First-principles data

Task: estimate the r²SCAN result for Y5IrGe2 (space group Pnma).
Answer: n(Y 4d) per atom summed over filled states 2.0, DOS-weighted average of E − E_F over occupied Y 4d states -2.00 eV, n(Ir 5d) per atom summed over filled states 8.1, DOS-weighted average of E − E_F over occupied Ir 5d states -2.93 eV, n(Ge 4s) per atom summed over filled states 1.4 and DOS-weighted average of E − E_F over occupied Ge 4s states -8.24 eV